Simulation summary

BEEF-vdW predicts that the (100) surface plane of HfNbPd (P4/nmm, no. 129) (8.5 Å film) (remark: doubtful: it includes the strain energy of another functional's geometry) has a surface energy per unit area of 2.21 J m-2.

r2SCAN gives the (100) surface plane of Sr4Ru3O12 (Pmn21, no. 31) a surface energy per unit area of 0.82 J m-2.

PBEsol predicts that the (110) surface of V5Cr3 (P4/mmm) (6.1 Å film) has a surface energy per unit area of 3.12 J m-2.

r2SCAN gives the (101) surface plane of Cu2GaBS4 (I-4, no. 82) a surface energy per unit area of 0.49 J m-2.

r2SCAN gives the (01-12) surface of YHfONTe (P-3m1) a surface energy per unit area of 0.55 J m-2.

r2SCAN gives the (201) surface of BaPdPtTlIn (P4/nmm) a surface energy per unit area of 0.71 J m-2.

CHGNet 0.3.0 (machine-learned potential) gives the (110) surface plane of RuCo4Ni (Amm2, no. 38) (6.4 Å film) a surface energy per unit area of 1.78 J m-2.

r2SCAN+rVV10 predicts that the (110) surface plane of InAl3As4 (I-42m, no. 121) has a surface energy per unit area of 0.91 J m-2.

r2SCAN+U+rVV10 predicts that the (010) surface plane of Ni(NO3)2 (P21/c, no. 14) has a surface energy per unit area of 0.51 J m-2.

r2SCAN gives the (001) surface plane of AgTiF6 (P-1, no. 2) (top layer a half layer of Ag, then 2 F) a surface energy per unit area of 0.33 J m-2.

r2SCAN gives the (112) surface plane of Ti2CrAl5 (P4/mmm, no. 123) a surface energy per unit area of 1.52 J m-2.

mBEEF predicts that the (11-20) surface of ScPbIO6 (P312) (5.4 Å film) (remark: doubtful: it includes the strain energy of another functional's geometry) has a surface energy per unit area of 1.02 J m-2.

r2SCAN gives the (001) surface of Ni6GaSi (P4/mmm) a surface energy per unit area of 2.22 J m-2.

BLYP predicts that the (110) surface plane of TiHfCN (P4/mmm, no. 123) (11.0 Å film) (remark: doubtful: it includes the strain energy of another functional's geometry) has a surface energy per unit area of 1.11 J m-2.

r2SCAN+rVV10 gives the (001) surface plane of Eu4As2O (I4/mmm, no. 139) (top layer Eu, then As) a surface energy per unit area of 0.72 J m-2.

r2SCAN predicts that the (001) surface plane of Fe6AlGe (P4/mmm, no. 123) has a surface energy per unit area of 2.06 J m-2.

r2SCAN gives the (010) surface plane of InGaTe3 (Cc, no. 9) a surface energy per unit area of 0.29 J m-2.

MACE-MPA-0 (machine-learned potential) predicts that the (110) surface plane of HfTiAuCu (P4mm, no. 99) (6.9 Å film) has a surface energy per unit area of 1.48 J m-2.

r2SCAN gives the (100) surface plane of NdNi4Cd (F-43m, no. 216) (top layer a half layer of Nd, then 2 Ni) a surface energy per unit area of 1.65 J m-2.

r2SCAN predicts that the (01-18) surface plane of Ti4C3N (R-3m, no. 166) has a surface energy per unit area of 1.66 J m-2.

r2SCAN gives the (110) surface plane of CaCuAs (I41md, no. 109) (5.8 Å film) a surface energy per unit area of 0.84 J m-2.

r2SCAN gives the (11-1) surface plane of CaZrSi2O7 (C2, no. 5) a surface energy per unit area of 1.52 J m-2.

r2SCAN gives the (13-1) surface of Ca7MgV8O16 (C2/m) (remark: may be polar) a surface energy per unit area of 1.24 J m-2.

r2SCAN+rVV10 gives the (110) surface plane of PdTe2 (Cmce, no. 64) (top layer Te, then Pd) a surface energy per unit area of 0.66 J m-2.

r2SCAN gives the (111) surface of ScTiB4 (Pmmm) a surface energy per unit area of 2.86 J m-2.

r2SCAN gives the (10-10) surface plane of YMg2 Laves phase (top layer a half layer of Mg, then 2 Mg and Y2Mg) a surface energy per unit area of 1.00 J m-2.

r2SCAN+rVV10 predicts that the (10-13) surface plane of TiCuSn (P63mc, no. 186) has a surface energy per unit area of 1.59 J m-2.

r2SCAN gives the (0001) surface plane of VSiO3 (R-3, no. 148) a surface energy per unit area of 1.42 J m-2.

r2SCAN+rVV10 gives the (211) surface of Mg2PdO4 (Imma) a surface energy per unit area of 1.79 J m-2.

r2SCAN predicts that the (312) surface plane of CuAl2-type Cr2B (no spin) has a surface energy per unit area of 3.79 J m-2.

r2SCAN predicts that the (001) surface plane of Fe2CoAl (Immm, no. 71) has a surface energy per unit area of 2.34 J m-2.

r2SCAN predicts that the (001) surface plane of beta-Ag2Se (top layer Se, then Ag) has a surface energy per unit area of 0.44 J m-2.